First-principles data

We ran r2SCAN+rVV10 with HSE06 band edges on MgV2O6 (001)/trigonal SiO2 (01-11) and found that its valence band lineup (MgV2O6 measured from SiO2) is 0.431 eV and its conduction band lineup (MgV2O6 measured from SiO2) is -3.45 eV.
We ran PBEsol on Ag5In2 (Cccm, No. 66) and found that its density of states N(E) averaged over approximately E_F ± 0.4 eV is 0.311 states/eV per atom.
We ran LDA on VMn2Si (P4/mmm, No. 123) ((001) plane strained biaxially by -1.5%) and found that its density of states N(E) averaged over approximately E_F ± 0.2 eV is 0.938 states/eV per atom, its average Fermi velocity is 2.469 10⁵ m/s and its highest spin moment of any atom is 0.002 Bohr magnetons.
We ran optPBE-vdW on LuAlH6 (R-3m, No. 166) (under an applied pressure of 6 GPa) and found that its calculated E_g is 2.36 eV.
When TiCoAuGa (I-4m2) (at 4 GPa) is calculated with rMS-RPBEl, the cell volume per atom is 14.2 Å³ per atom.
When VMnCoPt (Pmmm, No. 47) is calculated with r2SCAN, the net spin moment is 0.70 μ_B/atom.
When BaTi6O13 (barium hexatitanate) (P-1, No. 2) is calculated with HSE06, the calculated E_g^dir is 4.42 eV, the calculated band gap in the presence of spin-orbit coupling is 4.38 eV, the calculated density is 4.58 g/cm^3 and the decomposition energy (negative if stable) is 10 meV/atom.
When Be in place of Ge or Si at the interface of Si0.5Ge0.5 on Ge(001) (1.55×10¹⁴ per cm²) is calculated with r2SCAN (remark: the alloy is an ordered stand-in), the E(Ge site, bulk Si0.5Ge0.5) − E(main interface site) is 0.50 eV and the E(Si site, bulk Si0.5Ge0.5) − E(main interface site) is 0.48 eV.